Simulation summary

HSE06@PBE predicts that a two-dimensional structure of β-indium monoselenide (number of layers: 3) has a surface ionization energy of 5.86 eV.
PBE+D3(BJ) predicts that a two-dimensional structure of monoclinic ordered Zr0.5Ti0.5S3 (Pm) (number of layers: 2) (remark: doubtful) has a surface ionization energy of 5.77 eV.
hybrid DFT (HSE06) predicts that the (11-20) surface of Ga2Al3As5 (Cm) (8.0 Å film) has a surface ionization energy of 5.64 eV.
DFT (PBE) predicts that a two-dimensional structure of WTeSe (remark: doubtful) has an ionization energy of 4.61 eV.
revPBE predicts that a two-dimensional structure of ordered PbS0.5Se0.5 (biaxial in-plane strain ε = +0.5%) has an ionization energy of 4.52 eV.
PBEsol+D3 gives a two-dimensional structure of SbBiSeTe2 (remark: doubtful) an ionization energy of 5.09 eV.
DFT (r2SCAN) gives the (100) facet of orthorhombic Si3GeSn2 (Imm2) (8.2 Å film with H-terminated surfaces) a surface ionization energy of 4.55 eV.
DFT (PBEsol) predicts that the (100) facet of high-temperature tetragonal niobium oxyphosphate (slab thickness = 9.7 Å) has a surface ionization energy of 7.57 eV.